DFT results

1. SbP$_{3}$Se$_{6}$ (P2$_{1}$/m): r2SCAN+D3(BJ) unit cell volume (Z = 2) 487.5 Å³
2. Ru$_{2}$Co$_{5}$ (R$\bar{3}$m): PET-OMat-S (machine-learned potential) cell volume (hexagonal axes) 251.0 Å³, number of atoms in the cell 21
3. AuSbS$_{2}$ (C2/m): PBE+D3 unit cell volume 171.0 Å³, number of atoms in the cell 8, volume per atom 21.38 Å³
4. La$_{3}$Hf$_{5}$Be$_{12}$ (R$\bar{3}$m): DFT-r2SCAN cell volume V (hexagonal axes) 988.2 Å³, number of formula units Z 3, volume per atom 16.47 Å³